Calculated properties

Bi4 Sn2 Sr3 (C2/c, no. 15) was studied in r2SCAN+rVV10, where its n(Bi 6p) per atom summed over filled states equals 3.9 and its mean energy of the filled bismuth 6p states measured from the Fermi level equals -2.11 eV.

Within r2SCAN+rVV10, Rb2HgI2Cl2 (P21/m) is found to have a n(Cl 3p) per atom summed over filled states of 5.7 and an occupied Cl 3p band center relative to the valence band maximum of -1.46 eV.

Within r2SCAN meta-GGA, As1 Mn1 Ni1 (P-62m, no. 189) is found to have a n(As 4p) per atom summed over filled states of 4.1 and a mean energy of the filled arsenic 4p states measured from the Fermi level of -4.83 eV.

Within r2SCAN meta-GGA, Ag2 Ca5 Zn1 (I4/mcm, no. 140) is found to have a n(Ag 4d) per atom summed over filled states of 9.9, a mean energy of the filled silver 4d states measured from the Fermi level of -5.19 eV, a n(Zn 3d) per atom summed over filled states of 10 and a mean energy of the filled zinc 3d states measured from the Fermi level of -7.05 eV.